Q: What does r2SCAN+U give for SrNiRu2O8 [C2/m]?
A: The energy above hull (E_hull) is 102 meV atom⁻¹ and the crystal density is 4.51 g/cm3.

Q: What does r2SCAN give for Zn6IrNi5 [Cmmm]?
A: The ⟨V_Bader⟩(Ni) is 12.0 Å^3, the ⟨V_Bader⟩(Ir) is 18.2 Å^3 and the ⟨V_Bader⟩(Zn) is 10.9 Å^3.

Q: What does PET-OMat-S (machine-learned potential) give for CaIrGa3 [I4mm]?
A: The elastic stiffness coefficient c44 is 18.74 GPa, the Poisson's ratio νH in the Hill approximation is 0.385, the longitudinal wave velocity of the polycrystalline aggregate is 3.370 km s⁻¹, the aggregate shear-wave velocity VS is 1.460 km s⁻¹ and the Debye temperature ΘD from the average sound velocity is 180.8 K.

Task: estimate the r2SCAN result for Cu4LaSr2O8 [Cmmm].
Answer: computed VBM–CBM gap 0.00 eV

Task: estimate the GLLB-SC result for SnZnTl2S4 [C2].
Answer: hole conductivity effective mass (directional harmonic mean) 0.796 m0

Task: estimate the r2SCAN+U result for WSrF5 [C2/c].
Answer: G 19.2 GPa, modulus of elasticity in tension 52.4 GPa, transverse contraction ratio 0.37, crystal density 4.92 g/cm3, bulk modulus (K) 66.2 GPa and AU 21

Q: What does r2SCAN with hybrid band edges give for amorphous Hf0.5Ti0.5O1.45N0.36 on top of GaN (remark: a learned potential made the glass; this method failed a lab check: barrier for electrons)?
A: The conduction-band offset (Hf0.5Ti0.5O1.45N0.36 minus GaN) is 0.819 eV.

Q: What does r2SCAN give for δ-Pd2Al3 [P-3m1]?
A: The absorption cross section per unit volume of a small sphere in water from 400 to 700 nm is 21 μm²/μm³ and the absorption cross section per unit volume of a small sphere in water from 700 to 1350 nm is 8.4 μm²/μm³.

Task: estimate the r2SCAN result for SnCo2Sc [P63/mmc].
Answer: Sn 5p orbital occupancy per atom 3.3 and band center ε_5p − EF of occupied Sn states -3.51 eV

Task: estimate the HISS+SOC result for Au3Pt [C2/m] (-2.4% biaxial strain parallel to (001)).
Answer: DOS near EF (about ±0.2 eV) 0.316 states/eV per atom, ⟨vF⟩ 9.290 10⁵ m/s, ΔE vs. the undeformed cell 4.437 meV atom⁻¹ and mean in-plane normal stress in the tension-positive convention -1.710 GPa

Task: estimate the r2SCAN result for AlCuF5 [Immm].
Answer: mean atomic volume 11.3 Å3/atom

Q: What does r2SCAN+rVV10 shifted to the HSE06 gap give for CsRbTe5 [Cm]?
A: The computed absorption edge offset above Eg is 0.34 eV, the direct-transition absorption onset at α = 10 × 10⁴ cm⁻¹ is 1.38 eV and the limiting efficiency of a 0.5-micrometre-thick solar cell based on the direct absorption spectrum is 22.0 %.

Task: estimate the r2SCAN result for O3-RhNaO2 [R-3m] (T/K = 300).
Answer: a-axis κph within one 100 nm crystallite 33 W/(m·K), grain-interior phonon thermal conductivity parallel to b at 100 nm grain size 33 W/(m·K) and single-grain lattice thermal conductivity κl (c axis, 100 nm grain) 4.6 W/(m·K)

Task: estimate the r2SCAN result for Al3TiZr5 [P63/mcm].
Answer: minimum Zr–Al interatomic distance 2.80 angstrom, Ti–Ti nearest-neighbor distance 2.94 angstrom and Zr–Zr nearest-neighbor distance 2.94 angstrom

Task: estimate the HSE06 result for F on O's site next to Y on Zr's site in HfZrO4 [Pc] (an ordered alloy).
Answer: net spin magnetic moment ms at defect charge +1 1 Bohr magnetons, net spin magnetic moment ms at defect charge 0 0 Bohr magnetons and net spin magnetic moment ms at defect charge -2 0 Bohr magnetons

Q: What does HSEsol give for CsRbTe [P-62m]?
A: The magnetization M is 0.00 μB/atom.